DFT results

With DFT-PBEsol, we obtain for Ag1 As1 Cu2 O3 S1 (#8) a volume of the conventional unit cell (Z = 2) of 221.9 Å³ and a volume per atom of 13.87 Å³.
With DFT-r2SCAN, we obtain for Al1 Ga1 P2 (#10) a volume of the conventional unit cell of 166.3 Å³ and a number of formula units Z of 2.
With r2SCAN+D4, we obtain for F1 Hg1 I1 (#59) a unit cell volume (Z = 2) of 162.3 Å³.
Calculations on Ca1 Cd1 Si2 Zn1 (#119) with MACE-MPA-0 (machine-learned potential) yield a unit-cell volume (Z = 2) of 200.5 Å³.